DFT results

BaNi2Ga (space group P6_3/mmc) by DFT-r2SCAN → perceptual lightness L* 75, color coordinate a* -1, b* (CIELAB color) 0.00, CIELAB chroma 1
La3CoGa (space group C2/m) by DFT-r2SCAN → perceptual lightness L* 80, color coordinate a* 0.00, b* (CIELAB color) 0.00, CIELAB chroma 0.00